Calculated properties

1. Ta2MoGe2Si4 in C2, #5, under an applied pressure of 6 GPa: PBEsol+DMFT electronic heat capacity coefficient γ 6.255 mJ/(mol K²)
2. non-crystalline aluminum silicon yttrium oxide (Si/(Al+Si+Y) = 0.3, Y/(Al+Si+Y) = 0.2): r2SCAN+rVV10 (remark: a learned potential made the glass) vibrational entropy at 300 K 1.83 k_B per atom, zero-point energy 89.8 meV/atom
3. V3W2Mo in Cmmm: r²SCAN energy above hull 22 meV/atom, cohesive energy 6.01 eV/atom, states at Fermi level 0.89 per eV per atom, unenhanced Sommerfeld coefficient 12.54 mJ/(mol K²), density 11.74 g/cm³, formation energy with spin-orbit coupling -0.074 eV/atom
4. TiAg in Pm-3m, #221: PBEsol+DMFT electronic heat capacity coefficient γ 19.790 mJ/(mol K²)
5. non-crystalline S-Se-Ge (24 at.% Se and 5 at.% Ge, balance S): r2SCAN+rVV10 (remark: a learned potential made the glass) vibrational entropy at 300 K 4.27 k_B per atom, zero-point energy 38.4 meV/atom
6. Mg7Ag2 in P-3m1: r2SCAN, harmonic, at constant volume harmonic heat capacity at 298 K by r2SCAN 210.6 J/(mol K)
7. Mg2HgSe3 in Cc, #9: r2SCAN+rVV10, harmonic ratio of the lowest phonon gap's upper edge to its lower (1 if there is no gap) by r2SCAN 1.54, zero-point energy by r2SCAN 30.2 meV per atom, vibrational entropy at 298 K by r2SCAN 229.8 J/(mol K)
8. SrCu4Si2 in I4/mcm, #140: r²SCAN energy above hull 48 meV/atom, cohesive energy 4.05 eV/atom, states at Fermi level 0.29 per eV per atom, unenhanced Sommerfeld coefficient 4.76 mJ/(mol K²), density 6.18 g/cm³
9. Ta14NbV in Cmmm, #65: r²SCAN energy above hull 29 meV/atom, cohesive energy 7.65 eV/atom, states at Fermi level 1.16 per eV per atom, unenhanced Sommerfeld coefficient 43.8 mJ/(mol K²), density 15.59 g/cm³, formation energy with spin-orbit coupling 0.006 eV/atom
10. Ti3TaFe4Sb4 in P-43m, #215, double counting: fixed, bands: pbesol, kelvin: 600: PBEsol+DMFT at 600 K with a fixed double counting magnetic ions' share of the states at the poorer edge of the gap by DMFT, taken as 0 if there is no gap or a wide band sets it 0.00 %, electronic heat capacity coefficient by DMFT 95 mJ/(mol K²)
11. AgAlSe2 in P-4m2, #115: r2SCAN+rVV10 isochoric heat capacity (50 K) 37.2 J/(mol K), isochoric heat capacity (100 K) 63.2 J/(mol K), isochoric heat capacity (200 K) 85.2 J/(mol K), isochoric heat capacity (298 K) 92.4 J/(mol K), isochoric heat capacity (600 K) 98.0 J/(mol K), isochoric heat capacity (1000 K) 99.2 J/(mol K)
12. Ta2Pd in P4/nmm, #129: PBEsol+DMFT electronic heat capacity coefficient γ 6.048 mJ/(mol K²)